DFT results

BaSr3Fe4O11 in Cmmm; r2SCAN+U; unit-cell volume (Z = 2): 473.1 Å³; volume per atom: 12.45 Å³
Rb4InHfZr2SbO12 in P3m1; r2SCAN; volume of the conventional unit cell (Z = 1): 302.2 Å³
O6RaSb2 in P-31m; PBEsol; unit cell volume (Z = 1): 147.1 Å³
AgDyIn2 in I4/mmm; r2SCAN; unit cell volume: 364.3 Å³; number of formula units Z: 4
1T-S2W in P-3m1; GFN1-xTB (tight binding); conventional cell volume: 48.70 Å³; number of atoms in the cell: 3
ZrW2C in P63/mmc; r2SCAN+SOC; unit cell volume (8 atoms): 119.7 Å³; volume per atom: 14.96 Å³
thiospinel CuRh2S4; revPBE; volume of the conventional unit cell (Z = 8): 979.4 Å³
CaCuP in P6_3/mmc; PBEsol; conventional cell volume: 107.4 Å³; number of atoms in the cell: 6